Calculated properties

crystal  space group  method  remark  result
Be4OF6  C2  DFT (r2SCAN)  -  total magnetic moment per formula unit 0.00 μB
Sc2CoNi  P4/mmm  DFT (r2SCAN)  -  magnetic moment per formula unit 0.77 μB
α-MnAs  P6_3/mmc  BEEF-vdW  -  total spin moment per formula unit 3.27 μB
Ti3PtN  R-3c  DFT (r2SCAN)  -  total magnetic moment per formula unit 0.00 μB
CoF2  P42/mnm  r2SCAN+U  -  M_tot 0.00 μB per formula unit
La3GdO  Pm-3m  r2SCAN+rVV10  -  magnetic moment per formula unit 0.00 μB
Sr23LaPaTe7O48  P-1  r2SCANh  -  magnetic moment 0.00 μB per formula unit
BaFeO3  P6_3/mmc  DFT (r2SCAN)  other calculations of this phase find no net moment  net moment 2.0 μB/formula unit